First-principles data

cubic boron arsenide
functional: r2SCAN
unit-cell volume: 109.5 Å³
number of formula units Z: 4

TaNiCo2Cu2 (Imm2)
functional: r2SCAN+rVV10
unit-cell volume: 143.1 Å³
number of formula units Z: 2
volume per atom: 11.92 Å³

Re3Al (P63/mmc)
functional: r2SCAN
unit-cell volume (8 atoms): 117.1 Å³

tetragonal Y4HfC4N (I4/m)
functional: r2SCAN
unit-cell volume: 303.7 Å³
number of formula units Z: 2